HfCdNAs [R-3m]; TM; calculated electronic band gap: 0.00 eV
Ag<sub>2</sub>P<sub>2</sub>Sr [I4/mmm, no. 139]; SOGGA; calculated electronic band gap: 0.00 eV
ordered Cs<sub>0.5</sub>K<sub>1.5</sub>Ba<sub>4</sub>O<sub>5</sub> [P-3m1, no. 164]; HSE; calculated electronic band gap: 2.07 eV
Br<sub>6</sub>Ce<sub>2</sub>K [C2/m, no. 12]; r²SCAN+U; calculated electronic band gap: 0.12 eV
GaHf<sub>6</sub>InN [P3m1, no. 156]; HISS; calculated electronic band gap: 0.00 eV
Ba3Zn2In2Ge4 [P-3m1]; HSE; calculated electronic band gap: 0.00 eV
Al<sub>2</sub>As<sub>3</sub>In [Imm2, no. 44]; HSE; calculated electronic band gap: 1.89 eV
AgNb<sub>2</sub> [I4/mcm, no. 140], lattice fixed to that of Nb<sub>2</sub>Pd; HSE; calculated electronic band gap: 0.00 eV
AuPS<sub>2</sub> [Pm, no. 6], under biaxial strain of +2% in the (100) plane, other dimensions fixed; rVV10; calculated electronic band gap: 0.37 eV
Br<sub>2</sub>K<sub>2</sub>ORb<sub>2</sub> [I4/mmm, no. 139]; HSE; calculated electronic band gap: 2.14 eV
FH<sub>5</sub>K<sub>6</sub>S<sub>4</sub>Si<sub>2</sub> [P2<sub>1</sub>, no. 4]; HSE; calculated electronic band gap: 4.42 eV
Cl<sub>8</sub>Co<sub>2</sub>PbRb [R-3, no. 148]; HSE; calculated electronic band gap: 0.05 eV
Ni2CuAl [P4/mmm]; WC; calculated electronic band gap: 0.00 eV
Ca<sub>2</sub>LaNSi [P4/mmm, no. 123]; HSE; calculated electronic band gap: 0.00 eV
Ge<sub>5</sub>Si [I-4m2, no. 119], under biaxial strain of +1.6% in the (001) plane, other dimensions fixed; HSE; calculated electronic band gap: 0.84 eV
ZrW2MoN2 [P4mm], (110) surface, 4.3 Å film; HSE; calculated electronic band gap: 0.00 eV
CuNTi<sub>3</sub> [Cmcm, no. 63]; r²SCAN; calculated electronic band gap: 0.00 eV
C22H24S2 [P-1], at 1 GPa; LDA; calculated electronic band gap: 2.66 eV
AsCaCdPSr [Cmc2<sub>1</sub>, no. 36]; HSE; calculated electronic band gap: 1.58 eV
ZrCo2 [P63/mmc]; r²SCAN; calculated electronic band gap: 0.00 eV
CsNaB2Cl8 [P-3]; HSE; calculated electronic band gap: 7.48 eV
Al4Sb3As [R-3m]; HSE; calculated electronic band gap: 0.00 eV
Ba2MgPt [P3m1]; r²SCAN+rVV10; calculated electronic band gap: 0.00 eV
SnTe<sub>4</sub>Zn<sub>2</sub> [P-42m, no. 111]; HSE; calculated electronic band gap: 0.36 eV
FeC<sub>4</sub>PH<sub>12</sub>Br<sub>4</sub> [F-43m, no. 216]; HSE; calculated electronic band gap: 3.28 eV
Cu2HgO4 [P-1]; r²SCAN+rVV10; calculated electronic band gap: 0.23 eV
Al<sub>9</sub>Mg<sub>2</sub>Rh<sub>3</sub> [C2/c, no. 15]; r²SCAN; calculated electronic band gap: 0.00 eV
HI<sub>6</sub>Pa [C2/m, no. 12]; HSE; calculated electronic band gap: 2.17 eV
GaSe<sub>2</sub> [P1, no. 1]; DD-r²SCANH; calculated electronic band gap: 1.70 eV
CoIrZr<sub>4</sub> [I422, no. 97]; r²SCAN; calculated electronic band gap: 0.00 eV
Cd4ZnS4Se [Imm2], (100) surface, 8.1 Å film; HISS+SOC; calculated electronic band gap: 2.85 eV
Ag<sub>6</sub>BaO<sub>4</sub> [Pnna, no. 52]; r²SCAN; calculated electronic band gap: 1.28 eV